First-principles data

1. CoNi₃ in Pmma, orthorhombic: r2SCAN meta-GGA density 9.23 g/cm³, E_hull (compound itself excluded from the hull) 31 meV/atom, E_coh per atom 4.65 eV atom⁻¹, DOS at the Fermi level 1.11 per eV per atom
2. Ba₈W₃Re₂O₂₄ in R3̄m, rhombohedral: r2SCAN meta-GGA density 7.34 g/cm³
3. Y₄N₃S in R3̄m, rhombohedral: r2SCAN+rVV10 density 5.56 g/cm³, E_hull (compound itself excluded from the hull) 1 meV/atom, E_coh per atom 6.46 eV atom⁻¹, DOS at the Fermi level 0.17 per eV per atom
4. Cu₂HgSiSe₄ in I4̄2m, tetragonal: r2SCAN+rVV10 density 6.28 g/cm³, E_hull (compound itself excluded from the hull) -3 meV/atom, E_coh per atom 3.41 eV atom⁻¹; vs experiment: Cu2HgSiSe4 (wurtz-stannite, Pmn21): density 6.248 g/cm³ (300 K, X-ray)